Simulation summary

r2SCAN+rVV10 shifted to the HSE06 gap predicts that Nb2PS10 [P21212, No. 18] has a refractive index at long wavelengths of 2.42, an electronic permittivity of 5.85, a refractive index at 589 nm of 2.58, a birefringence at long wavelengths of 0.248, a birefringence at 589 nm of 0.343 and an onset of direct absorption at 1 per μm of 2.73 eV.

r2SCAN+U shifted to the HSE06 gap predicts that Co2O8PaU [I-4m2, No. 119] has a refractive index at long wavelengths of 2.36, an electronic permittivity of 5.56, a refractive index at 589 nm of 2.54, a birefringence at long wavelengths of 0.132, a birefringence at 589 nm of 0.170 and an onset of direct absorption at 1 per μm of 2.50 eV.

r2SCAN+U+rVV10 shifted to the HSE06 gap gives Cd3Cl8Co [R-3m, No. 166] a refractive index at long wavelengths of 1.84, an electronic permittivity of 3.38, a refractive index at 589 nm of 1.87, a birefringence at long wavelengths of 0.049, a birefringence at 589 nm of 0.053 and a Abbe number of 39.

r2SCAN shifted to the HSE06 gap gives Li3Se6Sm2Tm [C2/m, No. 12] a refractive index at long wavelengths of 2.48, an electronic permittivity of 6.15, a refractive index at 589 nm of 2.66, a birefringence at long wavelengths of 0.112, a birefringence at 589 nm of 0.153 and an onset of direct absorption at 1 per μm of 3.37 eV.